hexagonal BaHSI (space group P6₃mc); r²SCAN; cell parameter a 5.262 Å; lattice parameter c 11.39 Å; theoretical density 3.615 g/cm3; mean nearest-neighbor separation 2.305 Å